SnP3 (space group R-3m, #166), hole carriers
functional: r²SCAN with spin–orbit coupling
remark: The undoped crystal's own electrons and holes change the coefficient by 10 μV/K or more up to 10²¹ per cm³ at 300 K, up to 10²¹ at 600 K and up to 10²¹ at 900 K, and the second set's often at heavier doping and lower temperature too. Those values hang on the overlap, and on giving electrons and holes the same relaxation time. r2SCAN can close a real gap. HSE06 gives these bands no gap
peak relaxation-time-normalized power factor at 300 K: 0.26 ×10¹⁰ W/(m K² s)
peak relaxation-time-normalized power factor at 600 K: 1.1 ×10¹⁰ W/(m K² s)
peak relaxation-time-normalized power factor at 900 K: 2.1 ×10¹⁰ W/(m K² s)

LaYZn2As2O2 (space group P4mm), electrons
functional: r²SCAN with spin–orbit coupling
peak relaxation-time-normalized power factor at 300 K: 7.4 ×10¹⁰ W/(m K² s)
peak relaxation-time-normalized power factor at 600 K: 25 ×10¹⁰ W/(m K² s)
peak relaxation-time-normalized power factor at 900 K: 47 ×10¹⁰ W/(m K² s)

Sr2CaAs2 (space group Ibam), electrons
functional: r²SCAN with spin–orbit coupling
peak relaxation-time-normalized power factor at 300 K: 9.4 ×10¹⁰ W/(m K² s)
peak relaxation-time-normalized power factor at 600 K: 26 ×10¹⁰ W/(m K² s)
peak relaxation-time-normalized power factor at 900 K: 38 ×10¹⁰ W/(m K² s)

Lu3BiO3 (space group C2/m, #12), hole carriers
functional: r²SCAN with spin–orbit coupling
remark: The undoped crystal's own electrons and holes change the coefficient by 10 μV/K or more up to 10¹⁸ per cm³ at 300 K, up to 10¹⁹ at 600 K and up to 10²⁰ at 900 K, and the second set's often at heavier doping and lower temperature too. Those values hang on the gap, and on giving electrons and holes the same relaxation time. r2SCAN usually makes a gap too narrow. HSE06 gives these bands a gap of 0.48 eV
peak relaxation-time-normalized power factor at 300 K: 20 ×10¹⁰ W/(m K² s)
peak relaxation-time-normalized power factor at 600 K: 43 ×10¹⁰ W/(m K² s)
peak relaxation-time-normalized power factor at 900 K: 64 ×10¹⁰ W/(m K² s)

Li2TaO3 (space group C2/m, #12), hole carriers
functional: r²SCAN with spin–orbit coupling
remark: The undoped crystal's own electrons and holes change the coefficient by 10 μV/K or more up to 10¹⁸ per cm³ at 600 K and up to 10¹⁹ at 900 K, and the second set's often at heavier doping and lower temperature too. Those values hang on the gap, and on giving electrons and holes the same relaxation time. r2SCAN usually makes a gap too narrow. HSE06 gives these bands a gap of 1.46 eV
peak relaxation-time-normalized power factor at 300 K: 7.8 ×10¹⁰ W/(m K² s)
peak relaxation-time-normalized power factor at 600 K: 21 ×10¹⁰ W/(m K² s)
peak relaxation-time-normalized power factor at 900 K: 31 ×10¹⁰ W/(m K² s)

LiLa4AuO8 (space group Cmmm, #65), hole carriers
functional: HSE06 with spin–orbit coupling
remark: The holes are so heavy that they may hop rather than move in bands, which the calculation assumes
peak relaxation-time-normalized power factor at 300 K: 12 ×10¹⁰ W/(m K² s)
peak relaxation-time-normalized power factor at 600 K: 22 ×10¹⁰ W/(m K² s)
peak relaxation-time-normalized power factor at 900 K: 25 ×10¹⁰ W/(m K² s)

arsenopyrite-type RhP2 (space group P21/c, #14), free carriers (electrons)
functional: HSE06 with spin–orbit coupling
peak τ-scaled power factor σS²/τ at 300 K under the constraint abs(S) ≥ 100 μV K⁻¹: 16 ×10¹⁰ W/(m K² s)

RbSbBrF3 (space group P-1, #2), hole carriers
functional: HSE06 with spin–orbit coupling
remark: The holes are so heavy that they may hop rather than move in bands, which the calculation assumes
peak relaxation-time-normalized power factor at 300 K: 10 ×10¹⁰ W/(m K² s)
peak relaxation-time-normalized power factor at 600 K: 11 ×10¹⁰ W/(m K² s)
peak relaxation-time-normalized power factor at 900 K: 11 ×10¹⁰ W/(m K² s)

Y2MgPtO6 (space group P21/c, #14), free carriers (electrons)
functional: HSE06 with spin–orbit coupling
peak relaxation-time-normalized power factor at 300 K: 13 ×10¹⁰ W/(m K² s)
peak relaxation-time-normalized power factor at 600 K: 24 ×10¹⁰ W/(m K² s)
peak relaxation-time-normalized power factor at 900 K: 27 ×10¹⁰ W/(m K² s)

1T-TiS2 (space group P-3m1), electrons
functional: HSE06 with spin–orbit coupling
peak relaxation-time-normalized power factor at 300 K: 18 ×10¹⁰ W/(m K² s)
peak relaxation-time-normalized power factor at 600 K: 60 ×10¹⁰ W/(m K² s)
peak relaxation-time-normalized power factor at 900 K: 100 ×10¹⁰ W/(m K² s)

MgPtF6 (space group R-3, #148), free carriers (electrons)
functional: r²SCAN with spin–orbit coupling
remark: The electrons are so heavy that they may hop rather than move in bands, which the calculation assumes
peak relaxation-time-normalized power factor at 300 K: 16 ×10¹⁰ W/(m K² s)
peak relaxation-time-normalized power factor at 600 K: 17 ×10¹⁰ W/(m K² s)
peak relaxation-time-normalized power factor at 900 K: 14 ×10¹⁰ W/(m K² s)

BaSn2F6 (space group C2/c), electrons
functional: HSE06 with spin–orbit coupling
peak relaxation-time-normalized power factor at 300 K: 18 ×10¹⁰ W/(m K² s)
peak relaxation-time-normalized power factor at 600 K: 30 ×10¹⁰ W/(m K² s)
peak relaxation-time-normalized power factor at 900 K: 36 ×10¹⁰ W/(m K² s)

cubic perovskite RbPbCl3 (space group Pm-3m), electrons
functional: r²SCAN with spin–orbit coupling
peak relaxation-time-normalized power factor at 300 K: 1.7 ×10¹⁰ W/(m K² s)
peak relaxation-time-normalized power factor at 600 K: 4.7 ×10¹⁰ W/(m K² s)
peak relaxation-time-normalized power factor at 900 K: 10 ×10¹⁰ W/(m K² s)

AgCuIn2Se4 (space group I-42m, #121), free carriers (electrons)
functional: HSE06 with spin–orbit coupling
peak τ-scaled power factor σS²/τ at 900 K under the constraint abs(S) ≥ 100 μV K⁻¹: 5.5 ×10¹⁰ W/(m K² s)

ordered CdSe0.5S0.5 (space group P-4m2, #115), hole carriers
functional: HSE06 with spin–orbit coupling
peak τ-scaled power factor σS²/τ at 300 K under the constraint abs(S) ≥ 100 μV K⁻¹: 7.7 ×10¹⁰ W/(m K² s)

Zr3N4 (space group Pnma), holes
functional: r²SCAN with spin–orbit coupling
peak τ-scaled power factor σS²/τ at 300 K under the constraint abs(S) ≥ 100 μV K⁻¹: 3.9 ×10¹⁰ W/(m K² s)

Ba3Ir2H12 (space group P-3m1), holes
functional: r²SCAN with spin–orbit coupling
remark: The holes are so heavy that they may hop rather than move in bands, which the calculation assumes
peak relaxation-time-normalized power factor at 300 K: 4.5 ×10¹⁰ W/(m K² s)
peak relaxation-time-normalized power factor at 600 K: 3.8 ×10¹⁰ W/(m K² s)
peak relaxation-time-normalized power factor at 900 K: 2.9 ×10¹⁰ W/(m K² s)

Cs2Hg3Ge2S8 (space group P-1), electrons
functional: r²SCAN with spin–orbit coupling
peak τ-scaled power factor σS²/τ at 300 K under the constraint abs(S) ≥ 100 μV K⁻¹: 2.6 ×10¹⁰ W/(m K² s)
peak τ-scaled power factor σS²/τ at 600 K under the constraint abs(S) ≥ 100 μV K⁻¹: 14 ×10¹⁰ W/(m K² s)

AgCu2TaSe4 (space group P-42m, #111), hole carriers
functional: HSE06 with spin–orbit coupling
peak relaxation-time-normalized power factor at 300 K: 9.5 ×10¹⁰ W/(m K² s)
peak relaxation-time-normalized power factor at 600 K: 27 ×10¹⁰ W/(m K² s)
peak relaxation-time-normalized power factor at 900 K: 44 ×10¹⁰ W/(m K² s)